DFT results

| Crystal | Space group | Functional | Remark | Result |
|---|---|---|---|---|
| Ga6As3PSb2 | P1, triclinic | PET-OMat-S (machine-learned potential) | - | volume of the unit cell (12 atoms) 302.7 Å³ |
| ordered ZrSi0.5Ge0.5O4 | Pmmm, orthorhombic | MACE-MPA-0 (machine-learned potential) | - | volume of the conventional unit cell (12 atoms) 134.7 Å³ |
| CsSrSF | P4/nmm | r²SCAN | - | unit-cell volume 218.8 Å³; number of atoms in the cell 8 |
| InNi2PbO6 | R3, rhombohedral | r²SCAN | - | conventional cell volume (hexagonal axes, 30 atoms) 332.4 Å³; volume per atom 11.08 Å³ |
| α-quartz SiO2 | P3221 | r²SCAN | doubtful | volume of the conventional unit cell 113.9 Å³; number of atoms in the cell 9 |
| Be4Hg3S3Te4 | R3m, rhombohedral | GGA-PBEsol | - | unit cell volume (hexagonal axes, Z = 3) 979.6 Å³ |
| Zr2CN | Fd-3m, cubic | r²SCAN | - | unit cell volume 805.1 Å³; number of atoms in the cell 64 |
| CuPdRhHf | Pmmm, orthorhombic | vdW-DF3-opt1 | - | cell volume (4 atoms) 58.64 Å³ |
| C28H18Eu2N4O16S2 | P-1, triclinic | r2SCAN+rVV10 | - | cell volume V 697.9 Å³; number of atoms in the cell 70 |
| Cd5SnS4Se2 | P-3m1 | r²SCAN | - | cell volume 262.1 Å³; number of formula units Z 1 |
| InZr2Mg | Fm-3m, cubic | LDA | - | cell volume V (16 atoms) 328.8 Å³ |
| Fe4MnLi3O8 | P1, triclinic | r²SCAN | - | unit cell volume (32 atoms) 357.1 Å³ |
| GaZr6Si | P-6m2, hexagonal | PET-OMat-S (machine-learned potential) | - | unit cell volume (Z = 1) 163.3 Å³; volume per atom 20.41 Å³ |
| KMnFeAs2 | I-4m2 | r²SCAN | - | unit cell volume 227.6 Å³; number of atoms in the cell 10; volume per atom 22.76 Å³ |
| InCuHfSe3 | P21/m | PET-OMat-S (machine-learned potential) | - | volume of the unit cell 297.2 Å³; number of formula units Z 2 |
| Zn2Mg2CsP3 | P-4m2, tetragonal | r²SCAN | - | unit cell volume 185.0 Å³; number of formula units Z 1; volume per atom 23.12 Å³ |
| UGd2N4 | Pbam, orthorhombic | r²SCAN | - | cell volume V 204.0 Å³; number of atoms in the cell 14 |
| Al2STe2 | Imm2, orthorhombic | BLYP | - | conventional cell volume (10 atoms) 327.6 Å³ |
| Y2TlLiS4 | Cmcm, orthorhombic | r²SCAN | - | unit-cell volume 753.9 Å³; number of formula units Z 4; volume per atom 23.56 Å³ |
| Ga4Pt3PdLa3 | Imm2, orthorhombic | PET-MAD-S 1.6 (machine-learned potential) | - | conventional cell volume (Z = 2) 471.1 Å³ |
| In4GaPSb4 | R3m | PET-OMAD-S (machine-learned potential) | - | unit-cell volume (hexagonal axes, 30 atoms) 943.3 Å³ |
| Ta2Hf3Fe2O13 | C2/m, monoclinic | GGA-PBE | - | unit cell volume (Z = 2) 548.8 Å³; volume per atom 13.72 Å³ |
| Sb32O47Se | P1 | r2SCANh | - | unit-cell volume 1418 Å³; number of atoms in the cell 80 |
| AgW6 | C2/m, monoclinic | GGA-PBEsol | - | unit cell volume (14 atoms) 221.5 Å³ |
| Bi2ZnCa | I4/mmm, tetragonal | r2SCAN+rVV10 | - | cell volume V (Z = 4) 433.6 Å³ |
| α-titanium | P6_3/mmc, hexagonal | PET-MAD-S 1.6 (machine-learned potential) | - | conventional cell volume 34.89 Å³; number of atoms in the cell 2 |
| Rb2AuICl6 | Cmmm | r2SCAN+rVV10 | - | unit cell volume 673.6 Å³; number of atoms in the cell 20 |
| MAX-phase InZr2N | - | BEEF-vdW | - | unit cell volume 142.0 Å³; number of atoms in the cell 8 |
| Ga4CrGe | C2, monoclinic | r²SCAN | - | cell volume (48 atoms) 863.5 Å³ |
| Zr2CuSb3 | P-4m2, tetragonal | GGA-PBEsol | - | conventional cell volume 128.4 Å³; number of atoms in the cell 6 |
| ZnAuBa3 | P2_1/m, monoclinic | r²SCAN | - | volume of the conventional unit cell (Z = 2) 422.8 Å³ |
| SnRbF3 | P2_1/m, monoclinic | r²SCAN | - | volume of the unit cell 217.1 Å³; number of atoms in the cell 10 |